DFT results

At the PBEsol level, CoNiCu (space group P3m1) shows a unit cell volume (Z = 1) of 32.03 Å³.
According to PW91, Hf2TiN3 (space group P2/m) has a unit cell volume of 134.5 Å³, a number of formula units Z of 2 and a volume per atom of 11.21 Å³.
According to PBE, orthorhombic La2MoO6 (space group Ccce, no. 68) has a unit cell volume (36 atoms) of 550.4 Å³ and a volume per atom of 15.29 Å³.
At the LDA level, tetragonal Cs4TlBr5 (space group I4, no. 79) shows a unit cell volume (Z = 2) of 838.8 Å³.
According to r2SCAN, monoclinic Mn2CuAl3 (space group C2/m, no. 12) has a unit cell volume of 163.2 Å³ and a number of formula units Z of 2.
According to PBEsol, Ag3AuAl4 (space group I4mm) has a unit cell volume (16 atoms) of 260.5 Å³.
At the CHGNet 0.3.0 (machine-learned potential) level, PdNiSi (space group P-62m) (remark: doubtful: it relaxed to a cell whose proportions differ from the given one's by over 8%) shows a unit cell volume of 115.6 Å³ and a number of atoms in the cell of 9.
At the PET-OMat-S (machine-learned potential) level, MoPd4Au3 (space group I4/mmm) shows a unit cell volume (Z = 2) of 259.3 Å³.
According to SevenNet-0 (machine-learned potential), CsAuO (space group Cmcm) has a unit cell volume of 379.1 Å³ and a number of atoms in the cell of 12.
At the MS-PBEl level, monoclinic YCuS2 (space group Cm, no. 8) shows a unit cell volume (8 atoms) of 163.9 Å³.
According to SCAN+rVV10, orthorhombic Ti3MoSi2Ge2 (space group Pmm2, no. 25) has a unit cell volume (Z = 1) of 121.2 Å³.
According to r2SCAN, monoclinic SnSiO3 (space group P2/c, no. 13) has a unit cell volume (60 atoms) of 892.2 Å³.